Calculated properties

crystal; symmetry; case; functional; result
rock-salt AgCl; Fm-3m; +1.6% uniaxial strain along [111], other dimensions held; PET-OMAD-S (machine-learned potential); "total energy per atom referenced to zero strain 0.942 meV per atom; applied uniaxial stress (σ > 0 for tension) 0.951 GPa"
CaZn3In; I4mm; +2% biaxial strain in the (100) plane, other dimensions held; MACE-MPA-0 (machine-learned potential); "total energy per atom referenced to zero strain 5.363 meV per atom; mean biaxial stress (tension positive) 1.901 GPa"